Simulation summary

InAl5P2Sb4 (Cm) by DFT (PBEsol) → calculated band gap 0.3 eV
SbOF3 (P-1) by r2SCAN+rVV10 → gap slope with pressure -16.2 meV/GPa, calculated gap slope with log volume 0.28 eV, calculated least direct gap slope with log volume -0.08 eV, hydrostatic bulk modulus 17.3 GPa
RuRh5Pd2 (I4/mmm) by r2SCAN meta-GGA → bulk modulus 256 GPa
BaAu2O2 (I41/amd) by r2SCAN meta-GGA → electron density of states mass 0.38 m_e, effective density of conduction states at 300 K 5.8e+18 per cm³, distance to the next conduction band 0.23 eV, hole mass 1.3 m_e, hole density of states mass 2.1 m_e, effective density of valence states at 300 K 7.4e+19 per cm³
Pd14CuGa (Amm2) by r2SCAN meta-GGA → energy of formation -0.1 eV/atom
Cs5Cd2Tl11 (Amm2) by r2SCAN meta-GGA → bulk modulus 13 GPa
ScPtAl (P-62m) by DFT (PBEsol) → bulk modulus 132 GPa
Cu3Au2 (C2/m) by r2SCAN meta-GGA → electrons per atom (filled shells, Cu 3d) 9.8, band centre from the Fermi level (filled shells, Cu 3d) -2.61 eV, electrons per atom (filled shells, Au 5d) 9.7, band centre from the Fermi level (filled shells, Au 5d) -4.93 eV
CsRbSn2O3 (R-3m), -2.4% biaxial strain in the (10-10) plane, other dimensions held by PET-OMAD-S (machine-learned potential) → lowest optical phonon at the zone centre (negative if imaginary) 51.93 cm⁻¹
Ba2YAgO4 (P4/mmm) by HSE06 hybrid DFT → calculated least direct gap 3.25 eV
ZnGa4P4S (R3m), (11-20) plane strained biaxially by +1% by r2SCAN meta-GGA → lowest optical phonon at the zone centre (negative if imaginary) 57.57 cm⁻¹, mean electronic relative permittivity 8.595, long-wavelength refractive index (mean over directions) 2.932
La2Ni4GaAs3 (P-4m2) by r2SCAN meta-GGA → plasma frequency 3.89 eV, rms Fermi velocity 4.51 ×10⁵ m/s, resistivity times mean free path 15.3 ×10⁻¹⁶ Ω m², lowest plasma frequency 3.05 eV, highest plasma frequency 4.25 eV, resistivity times mean free path along best axis 12.7 ×10⁻¹⁶ Ω m²
GeAsTe2 (Pmmm) by r2SCAN+rVV10 → electrons per atom (filled shells, Ge 4s) 1.8, band centre from the Fermi level (filled shells, Ge 4s) -7.90 eV, electrons per atom (filled shells, Ge 4p) 2.3, band centre from the Fermi level (filled shells, Ge 4p) -4.31 eV, electrons per atom (filled shells, As 4s) 1.9, band centre from the Fermi level (filled shells, As 4s) -10.86 eV
Y3Mg3RhIr2 (P-62m) by r2SCAN meta-GGA → wavelength (dip in reflectance) 410 nm, reflectance (dip in reflectance) 53 %
Mg2SeI2 (P-3m1), sheet, 2 layers by HSE06+BSE → binding energy of the lowest direct exciton 0.439 eV, energy of the lowest bright exciton 3.410 eV
Lu2Sn2O7 (Fd-3m), neutral V_O center, 48f site at (0.41, 0.12, 0.12), O-rich conditions by r2SCAN meta-GGA → unrelaxed formation energy 5.17 eV, change of net moment 0.0 μB